DFT results

## Cs4KLiFe2F12 in R-3m, #166
r2SCAN+U shifted to the HSE06 gap results
refractive index n (λ → ∞): 1.51
ε_inf: 2.28
refractive index at a wavelength of 589 nm: 1.52
static electronic birefringence: 0.003
birefringence (λ = 589 nm): 0.003
reciprocal dispersive power: 64

## HP2-SiS2 in P21/c, Mn on Si's site, site 4e at 0.2 0.13 0.66, in the growth that favours it most
r2SCAN with HSE06 band edges results
remark: further charges may be stable
formation energy (charge -1, Fermi level at VBM): 2.97 eV
formation energy (charge -2, Fermi level at VBM): 5.85 eV

## LuTa6Cl18 in R-3, #148
r2SCAN+rVV10 shifted to the HSE06 gap results
n(E ⊥ c) at 589 nm: 1.71
refractive index along the c axis at 589 nm: 1.77

## NaSbSe2(210) slab in Fd-3m, #227
DFT-r2SCAN results
surface energy γ: 0.21 J/m²

## Sn2Sb in R-3m, #166
r2SCAN+rVV10 results
enthalpy of formation: 0.02 eV/atom

## MgCdI2 in P6_3/mmc, #194
DFT-r2SCAN results
remark: doubtful: two programs disagree under PBEsol
average volume per atom: 43.1 Å³ per atom

## HfNb2AlC2 in P63/mmc
DFT-r2SCAN results
unscreened Drude plasma energy: 3.79 eV
lowest bare plasma energy over all polarisations: 2.03 eV
lowest-energy plasmon: 20.63 eV
solar absorptance of an opaque sample: 49 %
visible light transmittance of a 10 nm film: 26 %
width of the hyperbolic frequency range: 0.05 eV

## VRu2Si in Fm-3m, #225
DFT-PBEsol results
remark: not the ground state
reflectivity R(λ = 589 nm): 58.05 %
refractive index at a wavelength of 589 nm: 6.074
extinction coefficient at 589 nm: 2.807
refractive index at a wavelength of 193 nm: 1.196